First-principles data

Ni4Pd13Sn3 intermetallic (P4/mmm), double counting: fixed, bands: r2scan, kelvin: 600
functional: r2SCAN+DMFT at 600 K with a fixed double counting
relative DMFT spectral weight of the magnetic ions at the poorer gap edge (taken as 0 for no gap or a gap set by a wide band): 0.00 %

Li7TaO6 (R3)
functional: r2SCAN
bulk modulus B: 103 GPa

jeremejevite Al6(BO3)5F3, (10-10) facet, terminated by half a layer of F, with 2 O beneath, from the bulk band edges
functional: r2SCAN
VBM depth below vacuum: 8.92 eV

YIr2Ga2 intermetallic (P4/nmm)
functional: r2SCAN
Y 4d orbital occupancy per atom: 1.8
occupied Y 4d band center relative to the Fermi level: -2.93 eV
Ir 5d orbital occupancy per atom: 8.1
occupied Ir 5d band center relative to the Fermi level: -2.71 eV
Ga 4s orbital occupancy per atom: 1.1
occupied Ga 4s band center relative to the Fermi level: -7.31 eV